DFT results

Ge2LaTa2 [I4/mmm]
functional: r²SCAN
K0: 126 GPa

Ca2MgSe3 [Immm]
functional: r²SCAN
K0: 55 GPa

V2MoCr [Fm-3m]
functional: MACE-MPA-0 (machine-learned potential)
K0: 246 GPa

MoRe3C2 [P-6m2]
functional: r²SCAN
K0: 397 GPa

Sc3N2Se [P63/mmc]
functional: r²SCAN
K0: 156 GPa

Li2PSbZn2 [R3m]
functional: PBEsol
K0: 56 GPa

GaRh4Sn2Y [R-3m]
functional: r²SCAN
K0: 132 GPa

CrCuMn2N [P-4m2]
functional: r²SCAN
K0: 130 GPa

Cu2NdO4 [C2/c]
functional: r²SCAN
K0: 167 GPa

CoCu2In2 [P3m1]
functional: PET-OMat-S (machine-learned potential)
K0: 94 GPa

BiBr3Cl3HgRb [P1]
functional: PBEsol
K0: 9 GPa

BS3Sc4 [Cmmm]
functional: r²SCAN
K0: 104 GPa

Al8Hf3Nb [R3m]
functional: r²SCAN
K0: 133 GPa

MnP2RuY [I-4m2]
functional: r²SCAN
K0: 140 GPa

AgCu3O2 [I4132]
functional: r²SCAN+U
K0: 106 GPa

LaMgTl [P-62m]
functional: r²SCAN
K0: 51 GPa

Ge2Ni4Sc [P42/mnm]
functional: r²SCAN
K0: 166 GPa

Zr2AlN [P63/mmc]
functional: r²SCAN
K0: 151 GPa

AsFLaRu [P4/nmm]
functional: r²SCAN
K0: 117 GPa

MoNbTaW [F-43m]
functional: HISS
K0: 258 GPa

V5W3 [P4/mmm]
functional: SevenNet-l3i5 (machine-learned potential)
K0: 236 GPa

AuGeSi [Amm2]
functional: r²SCAN
K0: 73 GPa

BiLuO3 [R-3]
functional: r²SCAN
K0: 95 GPa

MnRu3V4 [P4/mmm]
functional: r²SCAN
K0: 185 GPa